compound & symmetry & method & remark & result \\
\hline
hexagonal MnNbAs & P$\bar{6}$2m & LDA & not the ground state; doubtful: it relaxed to a cell whose proportions differ from the given one's by over 8% & atomic orbital magnetic moment (most magnetic element) 0.008 μ_B; ν (Hill average) 0.336; polycrystalline longitudinal sound velocity 6.276 km s⁻¹; polycrystalline transverse sound velocity 3.122 km s⁻¹; Debye temperature Θ$_D$ from the average sound velocity 437.0 K \\
cubic CoTi & Pm$\bar{3}$m & BEEF-vdW & - & atomic orbital magnetic moment (most magnetic element) 0.037 μ_B \\
tetragonal Pt$_4$FeMn$_3$ & P4/mmm & rVV10 & not the ground state & atomic orbital magnetic moment (most magnetic element) 0.038 μ_B; ν (Hill average) 0.312; polycrystalline longitudinal sound velocity 4.374 km s⁻¹; polycrystalline transverse sound velocity 2.288 km s⁻¹; Debye temperature Θ$_D$ from the average sound velocity 308.4 K \\